DFT results

LiH2PO4 (Pna2_1) | r2SCAN | phonon contribution to the Helmholtz free energy (T = 50 K) 147 meV/atom | phonon contribution to the Helmholtz free energy (T = 100 K) 145 meV/atom | phonon contribution to the Helmholtz free energy (T = 200 K) 139 meV/atom | phonon contribution to the Helmholtz free energy (T = 298 K) 129 meV/atom | phonon contribution to the Helmholtz free energy (T = 600 K) 70 meV/atom | phonon contribution to the Helmholtz free energy (T = 1000 K) -52 meV/atom
V2HfBa3O9 (C2) | r²SCAN+U | phonon contribution to the Helmholtz free energy (T = 50 K) 57 meV/atom | phonon contribution to the Helmholtz free energy (T = 100 K) 56 meV/atom | phonon contribution to the Helmholtz free energy (T = 200 K) 45 meV/atom | phonon contribution to the Helmholtz free energy (T = 298 K) 26 meV/atom | phonon contribution to the Helmholtz free energy (T = 600 K) -70 meV/atom | phonon contribution to the Helmholtz free energy (T = 1000 K) -253 meV/atom
BiMnK (P4/nmm) | r²SCAN+rVV10 | phonon contribution to the Helmholtz free energy (T = 50 K) 19 meV/atom | phonon contribution to the Helmholtz free energy (T = 100 K) 12 meV/atom | phonon contribution to the Helmholtz free energy (T = 200 K) -16 meV/atom | phonon contribution to the Helmholtz free energy (T = 298 K) -56 meV/atom | phonon contribution to the Helmholtz free energy (T = 600 K) -223 meV/atom | phonon contribution to the Helmholtz free energy (T = 1000 K) -505 meV/atom
InScZnF6 (P312) | r2SCAN | phonon contribution to the Helmholtz free energy (T = 50 K) 42 meV/atom | phonon contribution to the Helmholtz free energy (T = 100 K) 38 meV/atom | phonon contribution to the Helmholtz free energy (T = 200 K) 20 meV/atom | phonon contribution to the Helmholtz free energy (T = 298 K) -8 meV/atom | phonon contribution to the Helmholtz free energy (T = 600 K) -133 meV/atom | phonon contribution to the Helmholtz free energy (T = 1000 K) -356 meV/atom
NiTi2O5 (Cmcm) | r²SCAN+U | phonon contribution to the Helmholtz free energy (T = 50 K) 70 meV/atom | phonon contribution to the Helmholtz free energy (T = 100 K) 69 meV/atom | phonon contribution to the Helmholtz free energy (T = 200 K) 62 meV/atom | phonon contribution to the Helmholtz free energy (T = 298 K) 48 meV/atom | phonon contribution to the Helmholtz free energy (T = 600 K) -31 meV/atom | phonon contribution to the Helmholtz free energy (T = 1000 K) -190 meV/atom
WCaBa2O6 (C2/m) | r2SCAN | phonon contribution to the Helmholtz free energy (T = 50 K) 55 meV/atom | phonon contribution to the Helmholtz free energy (T = 100 K) 52 meV/atom | phonon contribution to the Helmholtz free energy (T = 200 K) 38 meV/atom | phonon contribution to the Helmholtz free energy (T = 298 K) 15 meV/atom | phonon contribution to the Helmholtz free energy (T = 600 K) -92 meV/atom | phonon contribution to the Helmholtz free energy (T = 1000 K) -290 meV/atom
Mn3Rb2Se4 (Ibam) | r²SCAN+rVV10 | phonon contribution to the Helmholtz free energy (T = 50 K) 23 meV/atom | phonon contribution to the Helmholtz free energy (T = 100 K) 17 meV/atom | phonon contribution to the Helmholtz free energy (T = 200 K) -9 meV/atom | phonon contribution to the Helmholtz free energy (T = 298 K) -46 meV/atom | phonon contribution to the Helmholtz free energy (T = 600 K) -203 meV/atom | phonon contribution to the Helmholtz free energy (T = 1000 K) -471 meV/atom
MgPtF6 (R-3) | r2SCAN | phonon contribution to the Helmholtz free energy (T = 50 K) 60 meV/atom | phonon contribution to the Helmholtz free energy (T = 100 K) 58 meV/atom | phonon contribution to the Helmholtz free energy (T = 200 K) 47 meV/atom | phonon contribution to the Helmholtz free energy (T = 298 K) 29 meV/atom | phonon contribution to the Helmholtz free energy (T = 600 K) -66 meV/atom | phonon contribution to the Helmholtz free energy (T = 1000 K) -247 meV/atom
CrAg3F7 (Cm) | r²SCAN+U | phonon contribution to the Helmholtz free energy (T = 50 K) 41 meV/atom | phonon contribution to the Helmholtz free energy (T = 100 K) 37 meV/atom | phonon contribution to the Helmholtz free energy (T = 200 K) 19 meV/atom | phonon contribution to the Helmholtz free energy (T = 298 K) -9 meV/atom | phonon contribution to the Helmholtz free energy (T = 600 K) -135 meV/atom | phonon contribution to the Helmholtz free energy (T = 1000 K) -359 meV/atom
CuYS2 (P2_12_12_1) | r2SCAN | phonon contribution to the Helmholtz free energy (T = 50 K) 33 meV/atom | phonon contribution to the Helmholtz free energy (T = 100 K) 29 meV/atom | phonon contribution to the Helmholtz free energy (T = 200 K) 10 meV/atom | phonon contribution to the Helmholtz free energy (T = 298 K) -19 meV/atom | phonon contribution to the Helmholtz free energy (T = 600 K) -151 meV/atom | phonon contribution to the Helmholtz free energy (T = 1000 K) -386 meV/atom
beta-Mo2BaTeO9 | r2SCAN | phonon contribution to the Helmholtz free energy (T = 50 K) 68 meV/atom | phonon contribution to the Helmholtz free energy (T = 100 K) 65 meV/atom | phonon contribution to the Helmholtz free energy (T = 200 K) 53 meV/atom | phonon contribution to the Helmholtz free energy (T = 298 K) 34 meV/atom | phonon contribution to the Helmholtz free energy (T = 600 K) -62 meV/atom | phonon contribution to the Helmholtz free energy (T = 1000 K) -243 meV/atom
ordered AgInTe0.5Se1.5 (C2) | r²SCAN+rVV10 | phonon contribution to the Helmholtz free energy (T = 50 K) 20 meV/atom | phonon contribution to the Helmholtz free energy (T = 100 K) 11 meV/atom | phonon contribution to the Helmholtz free energy (T = 200 K) -19 meV/atom | phonon contribution to the Helmholtz free energy (T = 298 K) -60 meV/atom | phonon contribution to the Helmholtz free energy (T = 600 K) -232 meV/atom | phonon contribution to the Helmholtz free energy (T = 1000 K) -519 meV/atom
Hg2SO4 (P2/c) | r²SCAN+rVV10 | phonon contribution to the Helmholtz free energy (T = 50 K) 73 meV/atom | phonon contribution to the Helmholtz free energy (T = 100 K) 68 meV/atom | phonon contribution to the Helmholtz free energy (T = 200 K) 50 meV/atom | phonon contribution to the Helmholtz free energy (T = 298 K) 24 meV/atom | phonon contribution to the Helmholtz free energy (T = 600 K) -88 meV/atom | phonon contribution to the Helmholtz free energy (T = 1000 K) -289 meV/atom
pyrope (Al2Mg3Si3O12) | r2SCAN | phonon contribution to the Helmholtz free energy (T = 50 K) 90 meV/atom | phonon contribution to the Helmholtz free energy (T = 100 K) 89 meV/atom | phonon contribution to the Helmholtz free energy (T = 200 K) 84 meV/atom | phonon contribution to the Helmholtz free energy (T = 298 K) 73 meV/atom | phonon contribution to the Helmholtz free energy (T = 600 K) 9 meV/atom | phonon contribution to the Helmholtz free energy (T = 1000 K) -129 meV/atom
TlKBr4 (Pnna) | r²SCAN+rVV10 | phonon contribution to the Helmholtz free energy (T = 50 K) 14 meV/atom | phonon contribution to the Helmholtz free energy (T = 100 K) 3 meV/atom | phonon contribution to the Helmholtz free energy (T = 200 K) -33 meV/atom | phonon contribution to the Helmholtz free energy (T = 298 K) -81 meV/atom | phonon contribution to the Helmholtz free energy (T = 600 K) -273 meV/atom | phonon contribution to the Helmholtz free energy (T = 1000 K) -588 meV/atom
Ag2GeTe3 (Cmc2_1) | r²SCAN+rVV10 | phonon contribution to the Helmholtz free energy (T = 50 K) 18 meV/atom | phonon contribution to the Helmholtz free energy (T = 100 K) 9 meV/atom | phonon contribution to the Helmholtz free energy (T = 200 K) -23 meV/atom | phonon contribution to the Helmholtz free energy (T = 298 K) -67 meV/atom | phonon contribution to the Helmholtz free energy (T = 600 K) -245 meV/atom | phonon contribution to the Helmholtz free energy (T = 1000 K) -540 meV/atom
Mg6SeS5 (C2/m) | r2SCAN | phonon contribution to the Helmholtz free energy (T = 50 K) 40 meV/atom | phonon contribution to the Helmholtz free energy (T = 100 K) 38 meV/atom | phonon contribution to the Helmholtz free energy (T = 200 K) 26 meV/atom | phonon contribution to the Helmholtz free energy (T = 298 K) 3 meV/atom | phonon contribution to the Helmholtz free energy (T = 600 K) -108 meV/atom | phonon contribution to the Helmholtz free energy (T = 1000 K) -315 meV/atom
Li3UO4 (I4/mmm) | r²SCAN+U | phonon contribution to the Helmholtz free energy (T = 50 K) 58 meV/atom | phonon contribution to the Helmholtz free energy (T = 100 K) 57 meV/atom | phonon contribution to the Helmholtz free energy (T = 200 K) 47 meV/atom | phonon contribution to the Helmholtz free energy (T = 298 K) 30 meV/atom | phonon contribution to the Helmholtz free energy (T = 600 K) -63 meV/atom | phonon contribution to the Helmholtz free energy (T = 1000 K) -241 meV/atom
ScKTeSe (R3m) | r²SCAN+rVV10 | phonon contribution to the Helmholtz free energy (T = 50 K) 24 meV/atom | phonon contribution to the Helmholtz free energy (T = 100 K) 19 meV/atom | phonon contribution to the Helmholtz free energy (T = 200 K) -4 meV/atom | phonon contribution to the Helmholtz free energy (T = 298 K) -38 meV/atom | phonon contribution to the Helmholtz free energy (T = 600 K) -188 meV/atom | phonon contribution to the Helmholtz free energy (T = 1000 K) -445 meV/atom
Ti2Zr2C3 (C2/m) | r2SCAN | phonon contribution to the Helmholtz free energy (T = 50 K) 70 meV/atom | phonon contribution to the Helmholtz free energy (T = 100 K) 69 meV/atom | phonon contribution to the Helmholtz free energy (T = 200 K) 62 meV/atom | phonon contribution to the Helmholtz free energy (T = 298 K) 48 meV/atom | phonon contribution to the Helmholtz free energy (T = 600 K) -29 meV/atom | phonon contribution to the Helmholtz free energy (T = 1000 K) -187 meV/atom
Cu2AgAsTe4 (I-42m) | r²SCAN+rVV10 | phonon contribution to the Helmholtz free energy (T = 50 K) 20 meV/atom | phonon contribution to the Helmholtz free energy (T = 100 K) 13 meV/atom | phonon contribution to the Helmholtz free energy (T = 200 K) -15 meV/atom | phonon contribution to the Helmholtz free energy (T = 298 K) -55 meV/atom | phonon contribution to the Helmholtz free energy (T = 600 K) -221 meV/atom | phonon contribution to the Helmholtz free energy (T = 1000 K) -501 meV/atom
NaFeSe2O8 (C2/m) | r²SCAN+U | phonon contribution to the Helmholtz free energy (T = 50 K) 72 meV/atom | phonon contribution to the Helmholtz free energy (T = 100 K) 70 meV/atom | phonon contribution to the Helmholtz free energy (T = 200 K) 59 meV/atom | phonon contribution to the Helmholtz free energy (T = 298 K) 41 meV/atom | phonon contribution to the Helmholtz free energy (T = 600 K) -48 meV/atom | phonon contribution to the Helmholtz free energy (T = 1000 K) -221 meV/atom
Cu2AgPS4 (Pmn2_1) | r2SCAN | phonon contribution to the Helmholtz free energy (T = 50 K) 40 meV/atom | phonon contribution to the Helmholtz free energy (T = 100 K) 36 meV/atom | phonon contribution to the Helmholtz free energy (T = 200 K) 18 meV/atom | phonon contribution to the Helmholtz free energy (T = 298 K) -10 meV/atom | phonon contribution to the Helmholtz free energy (T = 600 K) -136 meV/atom | phonon contribution to the Helmholtz free energy (T = 1000 K) -362 meV/atom
trigonal Rb2GeF6 | r2SCAN | phonon contribution to the Helmholtz free energy (T = 50 K) 48 meV/atom | phonon contribution to the Helmholtz free energy (T = 100 K) 44 meV/atom | phonon contribution to the Helmholtz free energy (T = 200 K) 27 meV/atom | phonon contribution to the Helmholtz free energy (T = 298 K) 1 meV/atom | phonon contribution to the Helmholtz free energy (T = 600 K) -117 meV/atom | phonon contribution to the Helmholtz free energy (T = 1000 K) -331 meV/atom
YCa2SbO6 (Pc) | r2SCAN | phonon contribution to the Helmholtz free energy (T = 50 K) 63 meV/atom | phonon contribution to the Helmholtz free energy (T = 100 K) 61 meV/atom | phonon contribution to the Helmholtz free energy (T = 200 K) 52 meV/atom | phonon contribution to the Helmholtz free energy (T = 298 K) 35 meV/atom | phonon contribution to the Helmholtz free energy (T = 600 K) -53 meV/atom | phonon contribution to the Helmholtz free energy (T = 1000 K) -227 meV/atom
CrAuS4 (P2/m) | r2SCAN | phonon contribution to the Helmholtz free energy (T = 50 K) 44 meV/atom | phonon contribution to the Helmholtz free energy (T = 100 K) 42 meV/atom | phonon contribution to the Helmholtz free energy (T = 200 K) 28 meV/atom | phonon contribution to the Helmholtz free energy (T = 298 K) 5 meV/atom | phonon contribution to the Helmholtz free energy (T = 600 K) -105 meV/atom | phonon contribution to the Helmholtz free energy (T = 1000 K) -311 meV/atom
Ag3YTe3 (R-3) | r²SCAN+rVV10 | phonon contribution to the Helmholtz free energy (T = 50 K) 15 meV/atom | phonon contribution to the Helmholtz free energy (T = 100 K) 6 meV/atom | phonon contribution to the Helmholtz free energy (T = 200 K) -27 meV/atom | phonon contribution to the Helmholtz free energy (T = 298 K) -72 meV/atom | phonon contribution to the Helmholtz free energy (T = 600 K) -255 meV/atom | phonon contribution to the Helmholtz free energy (T = 1000 K) -557 meV/atom
KH3Cl4 (R-3c) | r2SCAN | phonon contribution to the Helmholtz free energy (T = 50 K) 87 meV/atom | phonon contribution to the Helmholtz free energy (T = 100 K) 81 meV/atom | phonon contribution to the Helmholtz free energy (T = 200 K) 61 meV/atom | phonon contribution to the Helmholtz free energy (T = 298 K) 32 meV/atom | phonon contribution to the Helmholtz free energy (T = 600 K) -92 meV/atom | phonon contribution to the Helmholtz free energy (T = 1000 K) -307 meV/atom
LaIr2B2 (Fddd) | r2SCAN | phonon contribution to the Helmholtz free energy (T = 50 K) 52 meV/atom | phonon contribution to the Helmholtz free energy (T = 100 K) 49 meV/atom | phonon contribution to the Helmholtz free energy (T = 200 K) 33 meV/atom | phonon contribution to the Helmholtz free energy (T = 298 K) 9 meV/atom | phonon contribution to the Helmholtz free energy (T = 600 K) -104 meV/atom | phonon contribution to the Helmholtz free energy (T = 1000 K) -310 meV/atom
Sn2Ni2BaO7 (I4/mmm) | r²SCAN+U | phonon contribution to the Helmholtz free energy (T = 50 K) 60 meV/atom | phonon contribution to the Helmholtz free energy (T = 100 K) 58 meV/atom | phonon contribution to the Helmholtz free energy (T = 200 K) 49 meV/atom | phonon contribution to the Helmholtz free energy (T = 298 K) 31 meV/atom | phonon contribution to the Helmholtz free energy (T = 600 K) -61 meV/atom | phonon contribution to the Helmholtz free energy (T = 1000 K) -239 meV/atom
Ca2Ba2As2O (I4/mmm) | r²SCAN+rVV10 | phonon contribution to the Helmholtz free energy (T = 50 K) 29 meV/atom | phonon contribution to the Helmholtz free energy (T = 100 K) 24 meV/atom | phonon contribution to the Helmholtz free energy (T = 200 K) 3 meV/atom | phonon contribution to the Helmholtz free energy (T = 298 K) -29 meV/atom | phonon contribution to the Helmholtz free energy (T = 600 K) -171 meV/atom | phonon contribution to the Helmholtz free energy (T = 1000 K) -419 meV/atom
Mg2B24C (P-4n2) | r2SCAN | phonon contribution to the Helmholtz free energy (T = 50 K) 128 meV/atom | phonon contribution to the Helmholtz free energy (T = 100 K) 127 meV/atom | phonon contribution to the Helmholtz free energy (T = 200 K) 126 meV/atom | phonon contribution to the Helmholtz free energy (T = 298 K) 121 meV/atom | phonon contribution to the Helmholtz free energy (T = 600 K) 84 meV/atom | phonon contribution to the Helmholtz free energy (T = 1000 K) -12 meV/atom